{"formula": "LiTl5Br6", "sg": "C2/m", "xc": "r²SCAN+rVV10", "thallium 6s occupation number per atom": 1.9, "occupied Tl 6s band center relative to the valence band maximum [eV]": -3.70, "thallium 6p occupation number per atom": 0.8, "bromine 4p occupation number per atom": 5.4, "occupied Br 4p band center relative to the valence band maximum [eV]": -1.80}